Li₉Cu₅Si₅ (I-4) | r2SCAN | width of the clear window above the lowest plasmon: 0.38 eV | width of the hyperbolic range of photon energy: 0.00 eV | chroma C*: 77 | lightness L*: 92 | redness a*: -14 | yellowness b*: 76
BaCuGe (P6₃/mmc) | r2SCAN+rVV10 | width of the clear window above the lowest plasmon: 0.00 eV | width of the hyperbolic range of photon energy: 0.15 eV | chroma C*: 33 | lightness L*: 81 | redness a*: -8 | yellowness b*: 32